Simulation summary

Task: estimate the r2SCAN+U result for Cr3 F12 Mg1 Tl2 (R$\bar{3}$m).
Answer: plasma frequency 0.83 eV, square root of the mean-square Fermi velocity 1.23 ×10⁵ m/s, bulk resistivity × electron mean free path 100 ×10⁻¹⁶ Ω m², smallest intraband plasma frequency 0.05 eV, largest principal plasma frequency 1.01 eV and resistivity–mean free path product along the best axis 67.0 ×10⁻¹⁶ Ω m²

Task: estimate the r2SCAN+U result for KCoO2 (I-42d).
Answer: second-order elastic constant C$_{11}$ 139 GPa, second-order elastic constant C$_{12}$ 41.3 GPa, second-order elastic constant C$_{13}$ 45.2 GPa, second-order elastic constant C$_{33}$ 62.2 GPa, second-order elastic constant C$_{44}$ 33.4 GPa and second-order elastic constant C$_{66}$ 17.1 GPa

Q: What does r2SCAN+rVV10 give for Ag3 Ta1 Te4 (P$\bar{4}$3m) (temperature: 300)?
A: The κ$_{L}$ along c at 300 K (r2SCAN-BTE) is 2.23 W m⁻¹ K⁻¹.

Q: What does r2SCAN+SOC give for a Va$_{\mathrm{N}}^{0}$ center (site 2 of 3) in C1 N3 Nb4 Ta4 (P3m1) (48-atom supercell)?
A: The density of states within about 0.4 eV of the Fermi energy is 0.466 states/eV per atom.

Q: What does r²SCAN give for a Va$_{\mathrm{Sc}}^{0}$ center in scandium orthotantalate (Pnc2) (Sc-rich chemical potentials)?
A: The energy of formation is 13.7 eV.

Task: estimate the r2SCAN+rVV10 result for As5 La4 Mn2 (P$\bar{3}$m1).
Answer: plasma frequency 2.03 eV, square root of the mean-square Fermi velocity 3.73 ×10⁵ m/s, bulk resistivity × electron mean free path 45.2 ×10⁻¹⁶ Ω m², smallest intraband plasma frequency 1.34 eV, largest principal plasma frequency 2.30 eV and resistivity–mean free path product along the best axis 35.4 ×10⁻¹⁶ Ω m²

Q: What does r2SCAN+U give for Ba1 Cr1 O8 P2 (C2/m)?
A: The second-order elastic constant C$_{44}$ is 44.7 GPa, the second-order elastic constant C$_{55}$ is 44.6 GPa, the second-order elastic constant C$_{66}$ is 43.8 GPa, the second-order elastic constant C$_{15}$ is -21.6 GPa, the second-order elastic constant C$_{25}$ is -14.4 GPa and the second-order elastic constant C$_{35}$ is -13.5 GPa.

Q: What does r²SCAN give for La2 O4 (C2/m) (at T = 300 K)?
A: The median group velocity v$_{g}$ of the heat carriers is 2.7 km/s.